HSE06+BSE gives lithium zirconate (Cmmm, No. 65) a ground-state direct-exciton binding energy of 0.889 eV, a first bright exciton energy EX of 4.874 eV and a real part of the complex refractive index at 589 nm with excitonic effects of 2.013.

DFT-r2SCAN predicts that AmPd2Pt3 (P6/mmm) has a calculated band gap in the presence of spin-orbit coupling of 0.00 eV.

r2SCAN+U gives BaCu10O6 (P42212) a magnetic moment of 0.00 μ_B/atom.

r2SCAN+rVV10 gives BaAg2Cl6 (Immm, No. 71) a second-order elastic constant C44 of 8.9 GPa, a second-order elastic constant C55 of 13.4 GPa and a second-order elastic constant C66 of 8.2 GPa.

DFT-HSE06 predicts that CdGa4As4Se (R3m, No. 160) (+2% uniaxial strain along [11-20]) has a calculated bandgap energy of 1.03 eV.

r2SCAN+SOC gives electrons in CaGe4O9 (C2) a S (300 K, doping 1e+18 cm⁻³) of -364 μV K⁻¹, a S (300 K, doping 1e+19 cm⁻³) of -178 μV K⁻¹ and a S (300 K, doping 1e+20 cm⁻³) of -52 μV K⁻¹.

HSE06+SOC gives holes in BaZrTeO6 (P-31c) a S (600 K, doping 1e+18 cm⁻³) of 766 μV K⁻¹, a S (600 K, doping 1e+19 cm⁻³) of 567 μV K⁻¹, a S (600 K, doping 1e+20 cm⁻³) of 370 μV K⁻¹ and a S (600 K, doping 1e+21 cm⁻³) of 176 μV K⁻¹.

DFT-r2SCAN gives Mg4CoNi (F-43m, No. 216) a modulus of rigidity of 26 GPa and a Young modulus of 69 GPa.